Eu2O2(SO4) [C2/c, monoclinic]; r2SCAN; energy above the hull (EAH): 0.0 meV per atom; atomization energy per atom: 5.27 eV atom⁻¹; total DOS at the Fermi energy: 0.11 per eV per atom; Sommerfeld parameter γ from the bare DOS at E_F: 2.25 mJ/(mol K²); crystallographic density D_x: 6.41 g/cc
Zr-Ti-Ag compound ZrTiAg, (101) thin film, thickness: approx. 10 Å; PBEsol+DMFT; electronic specific heat coefficient C_el/T: 11.472 mJ/(mol K²)
VFe3 [Pm-3m], +1% uniaxial strain along [111], other dimensions held; PBEsol+DMFT; electronic specific heat coefficient C_el/T: 51.08 mJ/(mol K²)
CaNiCuSi2 (calcium nickel copper silicide) [I-4m2, tetragonal]; PBEsol+DMFT; electronic specific heat coefficient C_el/T: 6.525 mJ/(mol K²)
eta carbide (Fe2C); r2SCAN; energy above the hull (EAH): 199 meV per atom; atomization energy per atom: 5.45 eV atom⁻¹; total DOS at the Fermi energy: 0.53 per eV per atom; Sommerfeld parameter γ from the bare DOS at E_F: 3.72 mJ/(mol K²); crystallographic density D_x: 7.24 g/cc; vs experimental value: Fe2C (phase not stated): density = 7.16 g/cm³ (X-ray density)
amorphous Ta76Mo19Ni5; r2SCAN (remark: a learned potential made the glass; some cells are partly ordered); D(E_F): 0.83 per eV per atom; γ_band: 2.3 ×10⁻⁴ k_B/K per atom
Ca2Nb2O7 (calcium niobium oxide) [C2/m, monoclinic]; r2SCAN; C_V,m at 50 K: 34 J/(mol K); C_V,m at 100 K: 94 J/(mol K); C_V,m at 200 K: 172 J/(mol K); C_V,m at 298 K: 210 J/(mol K); C_V,m at 600 K: 253 J/(mol K); C_V,m at 1000 K: 266 J/(mol K); vs experimental value: Ca2Nb2O7 (phase not stated): heat capacity = 218.1 J/(mol K) (298.15 K)
ScBeB2 (scandium beryllium boride) [Cmcm, orthorhombic], temperature: 300; self-consistent phonons (a learned potential corrected by r²SCAN, on DFT's structure as the potential relaxed it when warm); S_vib (300 K, SCPH, r2SCAN-corrected MLIP): 42.4 J/(mol K); SCPH stabilisation temperature with a machine-learned force field corrected to the r2SCAN level: 0.0 K; degree of anharmonicity σ at room temperature from SCPH with a machine-learned potential corrected to r2SCAN, neglecting zero-point vibrations: 0.17